compound, space group, system, theory, result
Ta₃Mo₅, Imm2, at 4 GPa, EAM (force field), volume 16.1 Å³/atom
zinc-blende GaAs, F4̄3m, Ru_Ga, r2SCAN with HSE06 band edges, transition level above valence band (+1/0) 0.56 eV; transition level below conduction band (+1/0) 0.79 eV
ZnVAsO₆, P3̄1c, -, r2SCAN + SOC, "undoped Seebeck coefficient (a, 900 K) -620 μV/K; undoped Seebeck coefficient (c, 900 K) 960 μV/K"
SrBiF₇, P2₁/m, electrons, r2SCAN + SOC, Seebeck coefficient at 300 K (doping 1e+18 per cm³) -483 μV/K; Seebeck coefficient at 300 K (doping 1e+19 per cm³) -288 μV/K; Seebeck coefficient at 300 K (doping 1e+20 per cm³) -118 μV/K; Seebeck coefficient at 300 K (doping 1e+21 per cm³) -30 μV/K